Simulation summary

Q: What does r²SCAN give for Zr2RuZn (P4/mmm)?
A: The interband ε2 (0.5 eV) is 51, the interband ε2 (0.75 eV) is 31, the interband ε2 (1 eV) is 28, the interband ε2 (1.25 eV) is 30, the interband ε2 (1.5 eV) is 32 and the interband ε2 (2 eV) is 26.

Task: estimate the r2SCAN + SOC result for LaCo3Ga2 (P6/mmm).
Answer: magnetic anisotropy constant -1.10 MJ/m³ and magnetic anisotropy energy -0.22 meV per magnetic atom